anatase (titanium(IV) oxide) | revTPSS | unit cell volume (Z = 4): 138.4 Å³ | volume per atom: 11.53 Å³
monoclinic RhSb2 (rhodium diantimonide) in P21/c | r2SCAN+rVV10 | volume of the unit cell (12 atoms): 262.8 Å³
rhombohedral FeAlO3 in R-3 | r2SCAN+U | unit cell volume (hexagonal axes, 30 atoms): 281.4 Å³ | volume per atom: 9.380 Å³
tetragonal PaIr2B2C in I4/mmm | r²SCAN | volume of the unit cell: 150.0 Å³ | number of atoms in the cell: 12
rhombohedral Al4Ta3C6 in R-3m | r²SCAN | unit-cell volume (hexagonal axes, 39 atoms): 436.0 Å³ | volume per atom: 11.18 Å³
LaCuS2 in P3m1 | r²SCAN | unit cell volume (4 atoms): 91.04 Å³ | volume per atom: 22.76 Å³
hexagonal Ba2CuZnSn2 in P-6m2 | optB88-vdW | conventional cell volume (Z = 1): 192.6 Å³
monoclinic TaNb3Sb4 in Cm | GGA-PBE | cell volume V: 685.9 Å³ | number of formula units Z: 4 | volume per atom: 21.44 Å³
trigonal Li2Nb2Se3S in P3m1 | r²SCAN | unit cell volume (8 atoms): 141.0 Å³
orthorhombic HfTi3N4 in Cmmm | DFT-LDA | unit cell volume (16 atoms): 153.7 Å³ | volume per atom: 9.609 Å³
rhombohedral Be3ZnS2Te2 in R3m | r²SCAN | cell volume V (hexagonal axes, Z = 3): 474.6 Å³
orthorhombic Pd2Ag in Immm | r²SCAN | volume of the conventional unit cell: 93.90 Å³ | number of atoms in the cell: 6